Simulation summary

Compound, Space group, Theory, Formation energy [eV/atom]
MgNOTi, No. 129, r2SCAN meta-GGA, -2.39
AlGa₄In, No. 12, r2SCAN meta-GGA, 0.11